[PBEsol0] InGa4PAs4 [Cm]: unit cell volume (20 atoms) = 454.2 Å³
[DFT (PBEsol)] Ru3Ga [Pm-3m]: cell volume V = 54.30 Å³, number of atoms in the cell = 4